Simulation summary

r²SCAN+U gives tetragonal BiCoIrO6 in P42nm (for T = 600 K) a phonon frequency at 50% of cumulative κ_lat (grain size 100 nm) of 72 cm-1 and a phonon frequency at 90% of cumulative κ_lat (grain size 100 nm) of 167 cm-1.
r²SCAN+U gives cubic CaCu3Fe2Sb2O12 in Pn-3 (for T = 600 K) a phonon frequency at 50% of cumulative κ_lat (grain size 100 nm) of 84 cm-1 and a phonon frequency at 90% of cumulative κ_lat (grain size 100 nm) of 205 cm-1.
r²SCAN+U gives rhombohedral Co2FeGeO6 in R3 (for T = 300 K) a phonon frequency at 50% of cumulative κ_lat (grain size 100 nm) of 115 cm-1 and a phonon frequency at 90% of cumulative κ_lat (grain size 100 nm) of 235 cm-1.
r²SCAN+rVV10 predicts that monoclinic Ca2LaInTe4 in P2/m (for T = 300 K) has a phonon frequency at 50% of cumulative κ_lat (grain size 100 nm) of 45 cm-1 and a phonon frequency at 90% of cumulative κ_lat (grain size 100 nm) of 88 cm-1.
r²SCAN+U gives triclinic Co2B2O5 in P-1 (for T = 300 K) a phonon frequency at 50% of cumulative κ_lat (grain size 100 nm) of 87 cm-1 and a phonon frequency at 90% of cumulative κ_lat (grain size 100 nm) of 207 cm-1.
r²SCAN gives 10H-SiC in P3m1 (for T = 300 K) a phonon frequency at 50% of cumulative κ_lat (grain size 100 nm) of 299 cm-1 and a phonon frequency at 90% of cumulative κ_lat (grain size 100 nm) of 463 cm-1.
r²SCAN predicts that rhombohedral Ba6Lu2W3O18 in R-3m (for T = 600 K) has a phonon frequency at 50% of cumulative κ_lat (grain size 100 nm) of 65 cm-1 and a phonon frequency at 90% of cumulative κ_lat (grain size 100 nm) of 311 cm-1.
r²SCAN predicts that Cs2Ti(IO3)6 in R-3 (at 300 K) has a phonon frequency at 50% of cumulative κ_lat (grain size 100 nm) of 36 cm-1 and a phonon frequency at 90% of cumulative κ_lat (grain size 100 nm) of 232 cm-1.
r²SCAN+rVV10 predicts that orthorhombic Ba2ZnAs2 in Ibam (for T = 300 K) has a phonon frequency at 50% of cumulative κ_lat (grain size 100 nm) of 42 cm-1 and a phonon frequency at 90% of cumulative κ_lat (grain size 100 nm) of 103 cm-1.
r²SCAN+rVV10 gives Y2MgTe4 in Fd-3m (at 300 K) a phonon frequency at 50% of cumulative κ_lat (grain size 100 nm) of 38 cm-1 and a phonon frequency at 90% of cumulative κ_lat (grain size 100 nm) of 128 cm-1.
r²SCAN predicts that spinel CuIn5S8 (for T = 300 K) has a phonon frequency at 50% of cumulative κ_lat (grain size 100 nm) of 47 cm-1 and a phonon frequency at 90% of cumulative κ_lat (grain size 100 nm) of 119 cm-1.
r²SCAN predicts that hexagonal AuIrS2 in P63/mmc (for T = 300 K) has a phonon frequency at 50% of cumulative κ_lat (grain size 100 nm) of 89 cm-1 and a phonon frequency at 90% of cumulative κ_lat (grain size 100 nm) of 158 cm-1.
r²SCAN+rVV10 predicts that monoclinic ZnIn2Se2S2 in C2 (for T = 600 K) has a phonon frequency at 50% of cumulative κ_lat (grain size 100 nm) of 41 cm-1 and a phonon frequency at 90% of cumulative κ_lat (grain size 100 nm) of 79 cm-1.
r²SCAN+rVV10 predicts that monoclinic Al2SeS2 in C2/m (for T = 600 K) has a phonon frequency at 50% of cumulative κ_lat (grain size 100 nm) of 93 cm-1 and a phonon frequency at 90% of cumulative κ_lat (grain size 100 nm) of 224 cm-1.
r²SCAN+rVV10 predicts that trigonal ordered MoSe0.5S1.5 in P3m1 (for T = 600 K) has a phonon frequency at 50% of cumulative κ_lat (grain size 100 nm) of 112 cm-1 and a phonon frequency at 90% of cumulative κ_lat (grain size 100 nm) of 172 cm-1.
r²SCAN gives Ce3AgSiS7 in P63 (at 300 K) a phonon frequency at 50% of cumulative κ_lat (grain size 100 nm) of 45 cm-1 and a phonon frequency at 90% of cumulative κ_lat (grain size 100 nm) of 99 cm-1.